DFT results

Within DFT-PBEsol, Zr2CuAl (I4/mmm, No. 139) is found to have a stiffness matrix element C13 of 109.2 GPa, a stiffness matrix element C33 of 153.3 GPa, a stiffness matrix element C44 of 79.90 GPa, a ħω_p (directional average) of 4.587 eV, a ħω_p,ab of 4.909 eV and a c-axis Drude plasma frequency of 3.865 eV.
Within r2SCAN+rVV10, Li3NbSe4 (Pmn21, No. 31) is found to have a number of 4d electrons per niobium atom in filled states of 3.8, a number of 4p electrons per selenium atom in filled states of 4.8 and a mean energy of the filled selenium 4p states measured from the valence band edge of -1.47 eV.
Within DFT-r2SCAN, BaEuF5 (C2/c, No. 15) is found to have an average volume per atom of 15.5 Å³ per atom.
Y2ScRh3 (P4/mmm, No. 123) was studied in PET-OMAD-S (machine-learned potential) (remark: without LO-TO splitting), where its highest phonon wavenumber at q = 0 (without LO–TO splitting) equals 258 cm⁻¹.